Calculated properties

a P4/nmm SrHCl(001)/F-43m InSb(100) junction was studied in r2SCAN+rVV10, where its work of separation W_sep equals 0.20 J/m2, its shortest nearest-neighbour distance across the interface equals 2.98 Å and its interface dipole equals -0.06 eV.
P63/mmc CuS(0001) on Fm-3m Cu(111) was studied in r2SCAN+rVV10, where its work of separation W_sep equals 1.74 J/m2, its shortest nearest-neighbour distance across the interface equals 2.31 Å and its work function difference (CuS minus Cu) equals 0.774 eV.
Within r2SCAN+rVV10, a P63/mmc Zr(10-10)/R-3m GaGeTe(0001) junction (remark: this method failed a lab check: work of separation) is found to have a work of separation W_sep of 1.82 J/m2.
C2/m CuAl(11-2) on Pa-3 ZnSe2(110) was studied in r2SCAN+rVV10 (remark: this method failed a lab check: work of separation), where its work of separation W_sep equals 1.73 J/m2.
a C2/m Ni3Sn4(001)/Pm-3m Cu3Au(100) junction was studied in r2SCAN+rVV10, where its work of separation W_sep equals 2.60 J/m2, its shortest nearest-neighbour distance across the interface equals 2.34 Å and its work function difference (Ni3Sn4 minus Cu3Au) equals -0.123 eV.
Fm-3m Au(111) on C2/c Bi2Ti4O11(201) was studied in r2SCAN+rVV10 (remark: this method failed a lab check: work of separation), where its work of separation W_sep equals 0.628 J/m2.
Within r2SCAN+rVV10, ruthenium diboride-type RuB2(210) covered by Au(111) is found to have a work of separation W_sep of 2.53 J/m2, a work of adhesion (capped at twice the metal surface energy) of 2.45 J/m2, a wetting angle θ of 0 degrees and an interface distance d_int of 1.39 Å.
a Fm-3m Ag(111)/R-3c NdAlO3(11-20) junction was studied in r2SCAN+rVV10 (remark: this method failed a lab check: work of separation), where its work of separation W_sep equals 0.817 J/m2.
Within r2SCAN+rVV10, P-3m1 HfS2(0001) on P-4m2 InGaSb2(112) [zincblende (110)] is found to have a work of separation W_sep of 0.21 J/m2, a shortest nearest-neighbour distance across the interface of 3.44 Å and an interface dipole of 0.54 eV.
Within r2SCAN+rVV10, a Fm-3m LiCl(100)/Cmcm MgTi2O5(110) junction is found to have a work of separation W_sep of 0.577 J/m2, a shortest nearest-neighbour distance across the interface of 1.96 Å and an interface dipole of -0.0456 eV.
an Im-3m Nb(100)/Pbca ZnAs(100) junction was studied in r2SCAN+rVV10 (remark: this method failed a lab check: work of separation), where its work of separation W_sep equals 3.28 J/m2.
F-43m CdS(100) on Pbam PbZrO3(001) was studied in r2SCAN+rVV10, where its work of separation W_sep equals 1.02 J/m2, its shortest nearest-neighbour distance across the interface equals 2.18 Å and its interface dipole equals -0.02 eV.
a Pmmn Cu3Ge(001)/Pnma BaCu2Se2(100) junction was studied in r2SCAN+rVV10 (remark: this method failed a lab check: work of separation), where its work of separation W_sep equals 1.53 J/m2.
Within r2SCAN+rVV10, a Fm-3m BaSe(100)/Pca21 HfO2(100) junction is found to have a work of separation W_sep of 0.66 J/m2, a shortest nearest-neighbour distance across the interface of 2.71 Å and an interface dipole of -1.36 eV.
a P-3m1 BaMg2Bi2(0001)/F-43m AlAs(110) junction was studied in r2SCAN+rVV10, where its work of separation W_sep equals 0.77 J/m2, its shortest nearest-neighbour distance across the interface equals 2.54 Å and its interface dipole equals -1.10 eV.
Within r2SCAN+rVV10, a F-43m AlAs(110)/Fd-3m ZnGa2O4(100) junction, lattice match 2 is found to have a work of separation W_sep of 2.44 J/m2, a shortest nearest-neighbour distance across the interface of 1.79 Å and an interface dipole of -0.0776 eV.
a P21/c Ca3WO6(010)/F-43m ZnSe(110) junction was studied in r2SCAN+rVV10, where its work of separation W_sep equals 1.12 J/m2, its shortest nearest-neighbour distance across the interface equals 1.92 Å and its interface dipole equals -1.20 eV.
a P63/m AcBr3(10-11)/Pm-3m BaSnO3(100) junction was studied in r2SCAN+rVV10, where its work of separation W_sep equals 0.832 J/m2, its shortest nearest-neighbour distance across the interface equals 2.54 Å and its interface dipole equals 2.23 eV.
NiAl(110) on PtSi(011) (MnP structure) was studied in r2SCAN+rVV10 (remark: this method failed its lab check), where its work of separation W_sep equals 2.39 J/m2, its work of adhesion (capped at twice the metal surface energy) equals 2.39 J/m2 and its wetting angle θ equals 79 degrees.
a Cmce LaOS(201)/P63/mmc LiO(10-12) junction, lattice match 2 was studied in r2SCAN+rVV10, where its work of separation W_sep equals 1.28 J/m2, its shortest nearest-neighbour distance across the interface equals 1.90 Å and its interface dipole equals -0.381 eV.
a P-4m2 Ga2AsP(100) [zincblende (110)]/Pm-3m SrTiO3(110) junction was studied in r2SCAN+rVV10, where its work of separation W_sep equals 1.27 J/m2, its shortest nearest-neighbour distance across the interface equals 1.96 Å and its interface dipole equals 1.39 eV.
a Fm-3m SrO(100)/P-3m1 Mg3Nb6O11(11-20) junction was studied in r2SCAN+rVV10, where its work of separation W_sep equals 1.56 J/m2, its shortest nearest-neighbour distance across the interface equals 2.03 Å and its interface dipole equals -2.08 eV.
TiN(001) on NbN(001) (rock salt structure) was studied in r2SCAN+rVV10, where its work of separation W_sep equals 1.29 J/m2, its work of adhesion (capped at twice the metal surface energy) equals 1.29 J/m2, its wetting angle θ equals 106 degrees and its interface distance d_int equals 2.28 Å.
a Fm-3m Pt(111)/Pmc21 AlInN2(010) [wurtzite (10-10)] junction was studied in r2SCAN+rVV10 (remark: this method failed a lab check: work of separation), where its work of separation W_sep equals 2.77 J/m2.